Simulation summary

crystal	symmetry	functional	result
Co24Pt5 intermetallic	I-43m, cubic	r2SCAN meta-GGA	cell volume (Z = 2) 674.5 Å³; volume per atom 11.63 Å³
ScMgCu4Zn2 intermetallic	P4/mmm, tetragonal	r2SCAN meta-GGA	cell volume 112.3 Å³; number of formula units Z 1
Na4Br3Cl	Pm-3m	PET-OMAD-S (machine-learned potential)	cell volume 201.4 Å³; number of formula units Z 1; volume per atom 25.18 Å³
Sr4Al2Ge2AsP	Pm, monoclinic	r2SCAN meta-GGA	cell volume (10 atoms) 293.2 Å³
inverse Heusler Fe2CoSi	-	r2SCAN+rVV10	cell volume 171.2 Å³; number of formula units Z 4
Ta2W5	R-3m	OFR2	cell volume (hexagonal axes, Z = 3) 340.8 Å³; volume per atom 16.23 Å³
barium manganese iron oxide (Ba3MnFe2O9)	P63mc, hexagonal	HSE06 hybrid DFT	cell volume 379.5 Å³; number of atoms in the cell 30; volume per atom 12.65 Å³
calcium zirconium trioxide (CaZrO3)	R-3, rhombohedral	r2SCAN meta-GGA	cell volume (hexagonal axes) 409.8 Å³; number of formula units Z 6
yttrium magnesium hydride (Y3MgH4)	P-3m1, trigonal	GGA-PBE	cell volume 131.0 Å³; number of atoms in the cell 8
MgAg2Zn2 intermetallic	C2/m, monoclinic	r2SCAN meta-GGA	cell volume (Z = 2) 161.8 Å³
Ti3Br7Cl	Cm, monoclinic	r2SCAN+U+rVV10	cell volume 593.8 Å³; number of atoms in the cell 22; volume per atom 26.99 Å³
Heusler Co2MnSn	-	MACE-MPA-0 (a learned potential that was trained on PBE), at its own relaxed structure and not DFT's	cell volume 215.0 Å³; number of formula units Z 4; volume per atom 13.44 Å³
Tl2MnF4	I4/mmm	N12	cell volume (14 atoms) 242.4 Å³
B1 strontium monoselenide	-	PET-OMAD-S (machine-learned potential)	cell volume (Z = 4) 238.0 Å³
scandium nickel rhodium boride (ScNi3Rh3B3)	P63mc, hexagonal	r2SCAN meta-GGA	cell volume (20 atoms) 220.2 Å³
GeSiO3	Pm-3m, cubic	GGA-PBEsol	cell volume (5 atoms) 45.72 Å³; volume per atom 9.145 Å³
strontium molybdenum oxide (SrMo2O6)	R-3, rhombohedral	r2SCAN meta-GGA	cell volume (hexagonal axes) 1239 Å³; number of formula units Z 9
sodium lithium indium selenide (NaLiIn2Se4)	I-4, tetragonal	GGA-PBEsol	cell volume 450.9 Å³; number of atoms in the cell 16; volume per atom 28.18 Å³
barium tin oxide (Ba2SnO3)	P21/c, monoclinic	r2SCAN meta-GGA	cell volume (24 atoms) 508.3 Å³
cesium lanthanum plutonium oxide (Cs3La3PuO8)	R-3m, rhombohedral	r2SCAN meta-GGA	cell volume (hexagonal axes) 990.5 Å³; number of atoms in the cell 45
B2CO	I-4m2	r2SCAN meta-GGA	cell volume 66.32 Å³; number of formula units Z 2
Rh4CuAl5 intermetallic	P4/mmm, tetragonal	SevenNet-0 (machine-learned potential)	cell volume (10 atoms) 134.8 Å³; volume per atom 13.48 Å³
HfNbAg intermetallic	P4/nmm, tetragonal	mBEEF	cell volume (6 atoms) 110.5 Å³
NiGeO2	P1, triclinic	GGA-PBEsol	cell volume 90.78 Å³; number of formula units Z 2